Q: What does r2SCAN give for Ga$_4$Pd$_5$La$_2$ (space group Fmmm, #69)?
A: The La-5d N(E$_F$) per eV per La atom is 1.00, the La-4f N(E$_F$) per eV per La atom is 0.10, the Pd-4d N(E$_F$) per eV per Pd atom is 0.30, the Ga-4s N(E$_F$) per eV per Ga atom is 0.048 and the Ga-4p N(E$_F$) per eV per Ga atom is 0.50.

Q: What does r2SCAN give for ScIn$_2$B$_2$N$_5$ (space group R3m, #160) (fixed In$_2$GaB$_2$N$_5$ cell)?
A: The avg. NN distance r$_{NN}$ is 1.776 Å and the average distance from the Sc site to its 4 nearest neighbors is 1.997 Å.

Q: What does r2SCAN give for HoNiSb (space group F-43m) (remark: 4f levels left out)?
A: The energy above the convex hull is 0.0 meV per atom, the ρ$_{calc}$ is 9.23 g cm⁻³ and the E$_{form}$ (SOC) is -1.015 eV/atom.

Task: estimate the r2SCAN result for Na6CuF12 (space group R-3).
Answer: V/N 13.0 A^3/atom

Task: estimate the HSE06 result for In$_2$CaI$_2$Br$_2$ (space group C2/m, #12).
Answer: computed electronic band gap 3.21 eV

Q: What does r²SCAN+rVV10 shifted to the HSE06 gap give for Cs3Ca2Br3Cl4 (space group Immm)?
A: The a-axis refractive index at 589 nm is 1.68, the refractive index n$_b$ at 589 nm is 1.69 and the index of refraction along c at a wavelength of 589 nm is 1.69.

Q: What does r²SCAN+rVV10 give for LiNaB$_2$N$_2$H$_{10}$ (space group P$\bar{1}$, #2)?
A: The E$_f$ is -0.44 eV/atom.

Task: estimate the r²SCAN+rVV10 result for NiCl$_2$O$_8$ (space group R$\bar{3}$, #148).
Answer: bulk modulus B 26 GPa

Task: estimate the HSE06+SOC result for the interface of In$_x$Ga$_{1-x}$N (x = 0.0625) with Al$_x$Ga$_{1-x}$N (x = 0.125), coherently strained to (10$\bar{1}$0)-oriented GaN.
Answer: E$_c$(Al$_{0.125}$Ga$_{0.875}$N) - E$_c$(In$_{0.0625}$Ga$_{0.9375}$N) 0.281 eV, computed energy gap of In$_{0.0625}$Ga$_{0.9375}$N 2.991 eV and computed energy gap of Al$_{0.125}$Ga$_{0.875}$N 3.418 eV

Q: What does r²SCAN+U give for UK$_2$BrCl$_6$ (space group P1, #1)?
A: The average electron effective mass is 12.00 m₀.

Q: What does r2SCAN give for In$_3$Pt$_{12}$Hf (space group P4/mmm, #123)?
A: The real permittivity ε′ at 633 nm is 7.7 and the Im(ε) at 633 nm is 38.

Q: What does r2SCAN give for AuAg$_2$F (space group R3m, #160)?
A: The E$_f$ is -0.64 eV/atom.

Q: What does r²SCAN+rVV10 with HSE06 band edges give for monolayer GeS on Bi(0001) (remark: this method failed a lab check: a barrier's change between two contacts, against spectra)?
A: The Schottky barrier height for electrons is 1.084 eV and the Schottky barrier height for holes is 1.316 eV.

Q: What does r²SCAN+U give for Fe$_3$NbV$_2$P$_6$O$_{24}$ (space group R3, #146)?
A: The average electron effective mass is 9.20 m₀.

Task: estimate the r²SCAN with HSE06 band edges result for interstitial hydrogen in Cd$_2$B$_2$O$_5$ (space group P$\bar{1}$, #2) (optimal growth conditions for forming the defect).
Answer: midgap formation energy 0.36 eV

Q: What does r²SCAN+U and HSE06 give for Mn2Te3O8 (space group C2/c)?
A: The electronic dielectric constant is 3.75, the ionic permittivity is 12.9, the n is 1.94, the birefringence δ is 0.210, the reflectivity below the band gap is 0.102 and the electronic polarisability is 23.6 Å³ per formula unit.